DFT results

Within HSE06, CuPdRh2O6 (Cmmm) is found to have a calculated spin-resolved band gap (one channel) of 2.35 eV.
Cu3MnSe2S2 (C2) was studied in HSE06, where its calculated spin-resolved band gap (one channel) equals 3.28 eV.
Within HSE06, Mn2RuSe4 (C2/m) is found to have a calculated spin-resolved band gap (one channel) of 1.30 eV.
Within HSE06, Cu2V7S12 (P-1) is found to have a calculated spin-resolved band gap (one channel) of 1.26 eV.
Within HSE06, Tl2NiRh3F12 (R-3m) is found to have a calculated spin-resolved band gap (one channel) of 3.56 eV.
La5V3O7S6 (Pmmn) was studied in HSE06, where its calculated spin-resolved band gap (one channel) equals 2.27 eV.
Within HSE06, Sr3Rh2O7 (I4/mmm) is found to have a calculated spin-resolved band gap (one channel) of 0.63 eV.
Within HSE06, CuMn3(PO4)4 (Pm) is found to have a calculated spin-resolved band gap (one channel) of 4.92 eV.
TlMnZrTe3 (Cmcm) was studied in HSE06, where its calculated spin-resolved band gap (one channel) equals 1.01 eV.
Within HSE06, Zr2(PO4)3 (Pbcn) is found to have a calculated spin-resolved band gap (one channel) of 6.62 eV.
Within HSE06, Rb4PbPa3O12 (Im-3m) is found to have a calculated spin-resolved band gap (one channel) of 3.19 eV.
Within HSE06, Rb4KF6 (R-3c) is found to have a calculated spin-resolved band gap (one channel) of 8.53 eV.